rhombohedral CoMn (R-3m, No. 166) / DFT-PBEsol / unit cell volume (hexagonal axes): 121.1 Å³ / number of formula units Z: 6 / volume per atom: 10.10 Å³
monoclinic Mg$_3$(PO$_4$)$_2$·8H$_2$O (C2/m, No. 12) / r2SCAN+rVV10 / unit cell volume (Z = 2): 579.4 Å³
β-cristobalite SiO2 (I-42d) / OFR2 / unit cell volume: 174.5 Å³ / number of formula units Z: 4
cubic IrNi$_4$Ti (F-43m, No. 216) / DFT (r2SCAN) / unit cell volume: 283.2 Å³ / number of formula units Z: 4
ThTeSe2 (P21/m) / vdW-DF-cx / unit cell volume (8 atoms): 238.8 Å³
Tm₂O₂Se (P-3m1) / PET-OMat-S (machine-learned potential) / unit cell volume (5 atoms): 83.66 Å³
orthorhombic CsS$_3$ScZn (Pnma, No. 62) / r2SCAN+rVV10 / unit cell volume (24 atoms): 612.7 Å³ / volume per atom: 25.53 Å³
monoclinic CeCs$_2$Ho$_2$S$_6$ (C2/m, No. 12) / r2SCAN+rVV10 / unit cell volume: 680.2 Å³ / number of formula units Z: 2
Sr3CaCu2 (P4/mmm) / DFT (r2SCAN) / unit cell volume: 200.7 Å³ / number of formula units Z: 1
InAl3P4 (P3m1) / GFN1-xTB (tight binding) / unit cell volume: 181.9 Å³ / number of formula units Z: 1
InCuGa2O4 (P-6m2) / DFT (r2SCAN) / unit cell volume: 94.13 Å³ / number of atoms in the cell: 8
FeNi3 (Cmmm) / DFT-PBEsol / unit cell volume: 84.69 Å³ / number of formula units Z: 2